First-principles data

compound & symmetry & functional & spin magnetization [T] \\
\hline
Zn$_7$Mn$_3$ & C2/m & r²SCAN + SOC & 0.88 \\